Computed values

crystal	space group	theory	result
AlB2-type USi2	-	DFT-r2SCAN	volume of the unit cell (Z = 1) 55.35 Å³
monoclinic CrWN2	#8	DFT-PBEsol	cell volume V (8 atoms) 83.39 Å³; volume per atom 10.42 Å³
La2Lu2S4TeSe	C2	HISS	conventional cell volume (20 atoms) 617.0 Å³; volume per atom 30.85 Å³
ScRhCuSi2	F222	AM05	unit cell volume (Z = 4) 294.5 Å³
monoclinic ZrSnS4	#13	r2SCAN+rVV10	cell volume 279.5 Å³; number of formula units Z 2; volume per atom 23.29 Å³
Hf2ZrCN2	Fmmm	r2SCAN+SOC	unit-cell volume 289.5 Å³; number of atoms in the cell 24
NbZn2	I4/mmm	MS-PBEl	unit cell volume 90.71 Å³; number of formula units Z 2
monoclinic HfZrTa4Nb6N12	#8	SevenNet-l3i5 (machine-learned potential)	conventional cell volume 529.6 Å³; number of formula units Z 2
Zr4CN3	R-3m	PET-MAD-S 1.6 (machine-learned potential)	unit-cell volume (hexagonal axes, Z = 3) 297.4 Å³
MnPd12Cu3	P4/mmm	DFT-r2SCAN	volume of the unit cell (16 atoms) 229.0 Å³
wurtzite MgSe	#186	DFT-PBEsol	cell volume V (Z = 2) 104.6 Å³
HgZnTe2	P3m1	Stillinger-Weber (force field)	cell volume V 123.5 Å³; number of formula units Z 1; volume per atom 30.88 Å³
tetragonal Ca3PIBr2	#123	DFT-PBEsol	unit-cell volume (Z = 1) 205.9 Å³
cubic W3Pt	#221	EAM (force field)	cell volume V (4 atoms) 69.28 Å³
hexagonal Ca3Ag3PSb2	#174	DFT-r2SCAN	cell volume V 207.8 Å³; number of atoms in the cell 9
tetragonal SrAl2TiO6	#123	DFT-PBEsol	unit cell volume 98.10 Å³; number of formula units Z 1; volume per atom 9.810 Å³
cubic InN	#216	DFT-PBEsol	unit cell volume 123.4 Å³; number of atoms in the cell 8
ZrSSe	P3m1	DFT (LDA)	cell volume (Z = 1) 66.46 Å³; volume per atom 22.15 Å³
tetragonal Ir2CoNiAl4	#123	OFR2	unit cell volume 99.52 Å³; number of formula units Z 1
tetragonal WO2Cl	#123	DFT (LDA)	unit-cell volume 66.91 Å³; number of formula units Z 1
tetragonal FeRuCo4Ga8	#123	DFT-PBEsol	conventional cell volume (Z = 1) 186.3 Å³
RuN2	Pnnm	PET-OMAD-S (machine-learned potential)	cell volume 52.70 Å³; number of atoms in the cell 6
rhombohedral Y2Rh3Pt	#166	DFT-r2SCAN	volume of the unit cell (hexagonal axes, 18 atoms) 320.8 Å³
B2 HfRu	Pm-3m	optB86b-vdW	conventional cell volume (2 atoms) 33.44 Å³
orthorhombic TaNbP2	#44	PET-OMat-S (machine-learned potential)	unit cell volume 128.4 Å³; number of formula units Z 2
yuanjiangite (AuSn)	-	DFT-PBEsol	cell volume V (Z = 2) 90.21 Å³
cubic LiMgPtSb	#216	DFT-r2SCAN	cell volume 277.4 Å³; number of atoms in the cell 16
α-quartz SiO2	P3221	PET-OMAD-S+D3(BJ) (machine-learned potential)	cell volume 111.1 Å³; number of atoms in the cell 9
rhombohedral TlAs	#166	DFT-r2SCAN	unit cell volume (hexagonal axes) 321.4 Å³; number of atoms in the cell 12; volume per atom 26.78 Å³
rhombohedral ordered CdS0.6Se0.4	#160	PET-MAD-S 1.6+D3(BJ) (machine-learned potential)	cell volume V (hexagonal axes, 30 atoms) 787.6 Å³
rhombohedral RuNiSi4	#166	DFT-PBEsol	unit cell volume (hexagonal axes, 18 atoms) 251.4 Å³
rhombohedral CsAlC2O6	#148	SevenNet-0 (machine-learned potential)	unit cell volume (hexagonal axes, 30 atoms) 415.3 Å³; volume per atom 13.84 Å³